compound	symmetry	theory	remark	result
C5H3AgO3	No. 14	r²SCAN+rVV10	-	stiffness matrix element C11 48.3 GPa; stiffness matrix element C12 16.1 GPa; stiffness matrix element C13 16.4 GPa; stiffness matrix element C22 21.6 GPa; stiffness matrix element C23 19.9 GPa; stiffness matrix element C33 29.3 GPa
Nd2Mn3Sb4S12	P-1	r²SCAN	-	stiffness matrix element C44 28.0 GPa; stiffness matrix element C55 23.5 GPa; stiffness matrix element C66 26.9 GPa; stiffness matrix element C14 0.7 GPa; stiffness matrix element C15 -14.0 GPa; stiffness matrix element C16 -2.4 GPa
Hf2ZrNiPd3As4	Pm	r²SCAN	-	stiffness matrix element C46 -3.2 GPa
CaYAu2Ga4	No. 38	r²SCAN	-	stiffness matrix element C44 43.0 GPa; stiffness matrix element C55 56.2 GPa; stiffness matrix element C66 70.4 GPa
Ti2PtAuAl2	No. 187	r²SCAN	-	stiffness matrix element C11 294 GPa; stiffness matrix element C12 126 GPa; stiffness matrix element C13 92.8 GPa; stiffness matrix element C33 216 GPa; stiffness matrix element C44 49.5 GPa
MnPd5Sn	No. 123	r²SCAN	-	stiffness matrix element C11 181 GPa; stiffness matrix element C12 112 GPa; stiffness matrix element C13 134 GPa; stiffness matrix element C33 178 GPa; stiffness matrix element C44 73.6 GPa; stiffness matrix element C66 70.1 GPa
LaNiCuGaSn	P4/nmm	r²SCAN	-	stiffness matrix element C11 165 GPa; stiffness matrix element C12 39.0 GPa; stiffness matrix element C13 86.4 GPa; stiffness matrix element C33 122 GPa; stiffness matrix element C44 29.5 GPa; stiffness matrix element C66 26.8 GPa
C8H11FeO5	No. 11	r²SCAN+rVV10	-	stiffness matrix element C11 31.6 GPa; stiffness matrix element C12 9.4 GPa; stiffness matrix element C13 17.4 GPa; stiffness matrix element C22 69.2 GPa; stiffness matrix element C23 16.3 GPa; stiffness matrix element C33 67.3 GPa
SnTe5	No. 10	r²SCAN+rVV10	-	stiffness matrix element C11 46.1 GPa; stiffness matrix element C12 31.6 GPa; stiffness matrix element C13 36.8 GPa; stiffness matrix element C22 66.5 GPa; stiffness matrix element C23 22.3 GPa; stiffness matrix element C33 56.0 GPa
Ga2AlN3	No. 44	r²SCAN	-	stiffness matrix element C11 398 GPa; stiffness matrix element C12 52.9 GPa; stiffness matrix element C13 156 GPa; stiffness matrix element C22 396 GPa; stiffness matrix element C23 156 GPa; stiffness matrix element C33 291 GPa
SrSn2Te3	No. 71	r²SCAN+rVV10	-	stiffness matrix element C11 73.2 GPa; stiffness matrix element C12 5.2 GPa; stiffness matrix element C13 44.8 GPa; stiffness matrix element C22 117 GPa; stiffness matrix element C23 6.5 GPa; stiffness matrix element C33 75.9 GPa
Ag2ZnSiTe4	I-4	r²SCAN+rVV10	-	stiffness matrix element C11 66.9 GPa; stiffness matrix element C12 41.9 GPa; stiffness matrix element C13 43.6 GPa; stiffness matrix element C33 59.9 GPa; stiffness matrix element C44 22.9 GPa; stiffness matrix element C66 23.6 GPa
HoRh6Ge4	No. 187	r²SCAN	-	stiffness matrix element C11 303 GPa; stiffness matrix element C12 138 GPa; stiffness matrix element C13 158 GPa; stiffness matrix element C33 276 GPa; stiffness matrix element C44 95.8 GPa
ZnGa2TeSe3	No. 1	r²SCAN+rVV10	-	stiffness matrix element C45 -1.0 GPa; stiffness matrix element C46 0.2 GPa; stiffness matrix element C56 1.2 GPa
Cu2ZrSe2S	No. 12	r²SCAN	-	stiffness matrix element C44 17.5 GPa; stiffness matrix element C55 28.1 GPa; stiffness matrix element C66 19.5 GPa; stiffness matrix element C15 16.0 GPa; stiffness matrix element C25 9.9 GPa; stiffness matrix element C35 11.2 GPa
RbBa2ReN4	P21	r²SCAN	-	stiffness matrix element C11 91.2 GPa; stiffness matrix element C12 27.0 GPa; stiffness matrix element C13 44.3 GPa; stiffness matrix element C22 68.0 GPa; stiffness matrix element C23 41.3 GPa; stiffness matrix element C33 87.5 GPa
C9H7AgBF4N7	No. 11	r²SCAN+rVV10	-	stiffness matrix element C44 0.5 GPa; stiffness matrix element C55 6.8 GPa; stiffness matrix element C66 9.9 GPa; stiffness matrix element C15 -5.8 GPa; stiffness matrix element C25 -7.8 GPa; stiffness matrix element C35 -0.5 GPa
Ba2N2F	No. 15	r²SCAN	-	stiffness matrix element C46 -2.2 GPa
Mg3Zr12Zn	No. 123	r²SCAN	-	stiffness matrix element C11 127 GPa; stiffness matrix element C12 61.4 GPa; stiffness matrix element C13 61.6 GPa; stiffness matrix element C33 128 GPa; stiffness matrix element C44 51.9 GPa; stiffness matrix element C66 51.7 GPa
CoCr(PO4)2	No. 11	r²SCAN+U	-	stiffness matrix element C44 67.3 GPa; stiffness matrix element C55 60.0 GPa; stiffness matrix element C66 58.7 GPa; stiffness matrix element C15 0.7 GPa; stiffness matrix element C25 7.9 GPa; stiffness matrix element C35 0.4 GPa
Ag2MgSiSe4	No. 121	r²SCAN+rVV10 and r²SCAN	-	stiffness matrix element C11 68.8 GPa; stiffness matrix element C12 51.5 GPa; stiffness matrix element C13 50.0 GPa; stiffness matrix element C33 72.7 GPa; stiffness matrix element C44 15.7 GPa; stiffness matrix element C66 20.2 GPa
ScMg3	Fm-3m	r²SCAN	-	stiffness matrix element C11 64.6 GPa; stiffness matrix element C12 36.9 GPa; stiffness matrix element C44 53.9 GPa
Sc2Hf2Rh3	R-3m	r²SCAN	-	stiffness matrix element C11 224 GPa; stiffness matrix element C12 97.6 GPa; stiffness matrix element C13 98.7 GPa; stiffness matrix element C33 165 GPa; stiffness matrix element C44 72.0 GPa; stiffness matrix element C14 25.4 GPa
Pb5Ti5O14	No. 1	r²SCAN+U	-	stiffness matrix element C11 106 GPa; stiffness matrix element C12 49.3 GPa; stiffness matrix element C13 65.3 GPa; stiffness matrix element C22 174 GPa; stiffness matrix element C23 62.1 GPa; stiffness matrix element C33 207 GPa
Ca2ZnZrS5	Cmc21	r²SCAN	-	stiffness matrix element C11 130 GPa; stiffness matrix element C12 26.0 GPa; stiffness matrix element C13 19.3 GPa; stiffness matrix element C22 99.5 GPa; stiffness matrix element C23 31.1 GPa; stiffness matrix element C33 47.5 GPa
U3Fe2C5	No. 139	r²SCAN	-	stiffness matrix element C11 232 GPa; stiffness matrix element C12 199 GPa; stiffness matrix element C13 86.1 GPa; stiffness matrix element C33 370 GPa; stiffness matrix element C44 82.6 GPa; stiffness matrix element C66 118 GPa
Y2RhSi2	No. 12	r²SCAN	-	stiffness matrix element C44 81.6 GPa; stiffness matrix element C55 64.2 GPa; stiffness matrix element C66 85.9 GPa; stiffness matrix element C15 -9.1 GPa; stiffness matrix element C25 1.0 GPa; stiffness matrix element C35 1.7 GPa
MgMoB4	No. 71	r²SCAN	-	stiffness matrix element C44 163 GPa; stiffness matrix element C55 202 GPa; stiffness matrix element C66 251 GPa
Na2Ca3Si3O10	No. 15	r²SCAN	-	stiffness matrix element C46 8.6 GPa
beta-BaCu2S2	-	r²SCAN	-	stiffness matrix element C11 140 GPa; stiffness matrix element C12 27.0 GPa; stiffness matrix element C13 49.6 GPa; stiffness matrix element C33 121 GPa; stiffness matrix element C44 28.0 GPa; stiffness matrix element C66 21.5 GPa
YAu3Al2	No. 65	r²SCAN	-	stiffness matrix element C11 194 GPa; stiffness matrix element C12 77.3 GPa; stiffness matrix element C13 77.7 GPa; stiffness matrix element C22 192 GPa; stiffness matrix element C23 102 GPa; stiffness matrix element C33 224 GPa
SnF2	Cc	r²SCAN+rVV10	elastically unstable	stiffness matrix element C11 27.7 GPa; stiffness matrix element C12 8.9 GPa; stiffness matrix element C13 10.3 GPa; stiffness matrix element C22 26.4 GPa; stiffness matrix element C23 13.6 GPa; stiffness matrix element C33 31.8 GPa